fluorite-type cobalt disilicide (Fm$\bar{3}$m), -3% [001] uniaxial strain by DFT (PBEsol) -> crystallographic density D$_{x}$ 5.140 g/cm³, average nearest-neighbor distance ⟨d$_{NN}$⟩ 2.295 Å, minimum first-shell coordination distance d$_{min}$ of Si 2.295 Å, maximum distance from Si to its first-shell neighbors 2.295 Å, average transverse strain 1.143 %; vs lab value: unstrained CoSi2 (Fm-3m): density = 4.96 g/cm³ (X-ray)
cubic ScPdP (F$\bar{4}$3m) by r²SCAN+rVV10 -> crystallographic density D$_{x}$ 5.74 g/cm³, energy above the convex hull of competing phases 221 meV atom⁻¹, cohesive energy 5.20 eV atom⁻¹
NiCo2O2(BO3) (P2/m) by r2SCAN meta-GGA -> crystallographic density D$_{x}$ 5.50 g/cm³, energy above the convex hull of competing phases 35 meV atom⁻¹, cohesive energy 5.45 eV atom⁻¹
Na3MnNbO5 (P-1) by r²SCAN+U -> crystallographic density D$_{x}$ 4.22 g/cm³, energy above the convex hull of competing phases 26 meV atom⁻¹
rhombohedral Bi$_{2}$Ge$_{3}$Te$_{6}$ (R$\bar{3}$m) by r²SCAN+rVV10 -> crystallographic density D$_{x}$ 7.01 g/cm³, energy above the convex hull of competing phases 43 meV atom⁻¹, cohesive energy 3.07 eV atom⁻¹; vs lab value: density = 7.15 g/cm³ (hexagonal)
K3FeO4 (P21/m) by r2SCAN meta-GGA -> crystallographic density D$_{x}$ 2.78 g/cm³, cohesive energy 3.93 eV atom⁻¹
tetragonal LiMg$_{4}$Au$_{5}$Ge$_{5}$ (I$\bar{4}$) by DFT (PBEsol) -> crystallographic density D$_{x}$ 8.32 g/cm³, Fermi-level density of states 0.38 per eV per atom
Nb6Ni16Ge7 (Fm-3m) by r2SCAN meta-GGA -> crystallographic density D$_{x}$ 9.09 g/cm³, energy above the convex hull of competing phases 3 meV atom⁻¹, cohesive energy 5.22 eV atom⁻¹, Fermi-level density of states 0.64 per eV per atom
YCBr (C2/m) by r²SCAN+rVV10 -> crystallographic density D$_{x}$ 4.67 g/cm³, cohesive energy 5.82 eV atom⁻¹, Fermi-level density of states 0.243 per eV per atom
CdVF4 (P21/c) by r²SCAN+U -> crystallographic density D$_{x}$ 5.29 g/cm³, energy above the convex hull of competing phases 26 meV atom⁻¹
tetragonal gold monochloride (AuCl) (I4$_{1}$/amd) by r2SCAN meta-GGA -> crystallographic density D$_{x}$ 7.46 g/cm³, energy above the convex hull of competing phases -20 meV atom⁻¹, cohesive energy 2.68 eV atom⁻¹; vs lab value: density = 7.6 g/cm³, cohesive energy = 526 kJ/mol (heats of formation)
tetragonal GdOI (P4/nmm) by r²SCAN+rVV10 -> crystallographic density D$_{x}$ 6.90 g/cm³, energy above the convex hull of competing phases -192 meV atom⁻¹, cohesive energy 5.86 eV atom⁻¹
V2O(PO4) (I41/amd) by r²SCAN+rVV10 -> crystallographic density D$_{x}$ 3.97 g/cm³, cohesive energy 6.03 eV atom⁻¹, Fermi-level density of states 0.14 per eV per atom
inverse Heusler Fe$_{2}$RhSi by DFT (PBE) -> crystallographic density D$_{x}$ 8.26 g/cm³, energy above the convex hull of competing phases 61 meV atom⁻¹, cohesive energy 5.41 eV atom⁻¹, Fermi-level density of states 0.42 per eV per atom
cubic Ag$_{3}$CuF$_{6}$ (Fm$\bar{3}$m) by r2SCAN meta-GGA -> crystallographic density D$_{x}$ 5.99 g/cm³, energy above the convex hull of competing phases 79 meV atom⁻¹, cohesive energy 3.14 eV atom⁻¹
LaGeSi (P63/mmc) by r2SCAN meta-GGA -> crystallographic density D$_{x}$ 5.75 g/cm³, Fermi-level density of states 0.688 per eV per atom